Crystal	Symmetry	Case	Theory	Median velocity of phonons carrying heat along the best-conducting direction [km s⁻¹]	Median lifetime of heat-carrying phonons along the direction of highest thermal conductivity [ps]
monoclinic Cs2AlP3O10	P21/c	temp. 300 K	r2SCAN	1.4	3.6